Calculated properties

formula & space group & method & result \\
\hline
tetragonal IrLi$_2$F$_6$ & P4$_2$/mnm & DFT-r2SCAN & occupation n_5d per Ir atom 6.4; occupied Ir 5d band center relative to the valence band maximum -3.38 eV; occupation n_2p per F atom 5.6; occupied F 2p band center relative to the valence band maximum -4.71 eV \\
orthorhombic CdHgAg$_2$F$_8$ & F222 & DFT-r2SCAN & occupation n_4d per Ag atom 9.3; occupied Ag 4d band center relative to the valence band maximum -2.16 eV; occupation n_5d per Hg atom 9.9; occupied Hg 5d band center relative to the valence band maximum -4.15 eV; occupation n_4d per Cd atom 10; occupied Cd 4d band center relative to the valence band maximum -5.93 eV \\
Ba2Zn3In5 & Ibam & DFT-r2SCAN & occupation n_5p per In atom 2.7; occupied In 5p band centre relative to E$_F$ -2.41 eV \\
hexagonal GaSc$_4$GeN$_2$ & P$\bar{6}$m2 & DFT-r2SCAN & occupation n_3d per Sc atom 1.7; occupied Sc 3d band centre relative to E$_F$ -2.61 eV; occupation n_4s per Ga atom 1.3; occupied Ga 4s band centre relative to E$_F$ -5.64 eV; occupation n_4p per Ga atom 2.3; occupied Ga 4p band centre relative to E$_F$ -1.87 eV \\